First-principles data

crystal; space group; theory; remark; result
Ti2FePt9; P4/mmm; PET-OMat-S (machine-learned potential); not the ground state; "volume of the unit cell (12 atoms) 182.4 Å³; volume per atom 15.20 Å³"
UNpO5; C2/c; r²SCAN+U; -; "conventional cell volume (28 atoms) 451.9 Å³; volume per atom 16.14 Å³"
α-boron suboxide; -; DFT (PBEsol); -; "cell volume (hexagonal axes) 305.8 Å³; number of atoms in the cell 42; volume per atom 7.280 Å³"
CoNi4Ir; P-1; DFT (r2SCAN); -; "unit cell volume 136.1 Å³; number of formula units Z 2"
CaRhO; P42/mmc; SevenNet-l3i5 (machine-learned potential); -; unit cell volume (Z = 2) 100.6 Å³
RuO2; C2/m; DFT (PBEsol); -; volume of the unit cell (18 atoms) 197.9 Å³
Sr3Co2RuO9; P1; r²SCAN+U; -; "unit cell volume (15 atoms) 179.2 Å³; volume per atom 11.95 Å³"
3R-NbS2; R3m; rev-vdW-DF2; -; "cell volume V (hexagonal axes) 175.1 Å³; number of formula units Z 3"